Computed values

## NiIBr (I4/m)
r2SCAN+rVV10 results
theoretical density: 5.30 g/cm3
E_coh: 3.08 eV per atom

## cubic Laves phase ZrW2, ε_biax = -0.5% in the (110) plane
GGA-PBEsol results
theoretical density: 14.08 g/cm3
mean NN distance: 2.821 Å
shortest W nearest-neighbour distance: 2.666 Å
first-shell W bond distance (max.): 2.692 Å
strain component in the direction normal to (110): 0.475 %
experimental value: unstrained ZrW2 (Cu2Mg type, Fd-3m): density 14.31 g/cm³

## TlTaS3 (Pnma)
r2SCAN+rVV10 results
theoretical density: 6.96 g/cm3
energy relative to competing phases: -38 meV per atom
E_coh: 4.94 eV per atom

## Na5LiSn2 (I-42d)
r²SCAN results
theoretical density: 2.87 g/cm3
energy relative to competing phases: 52 meV per atom
E_coh: 1.90 eV per atom
N(E_F): 0.55 per eV per atom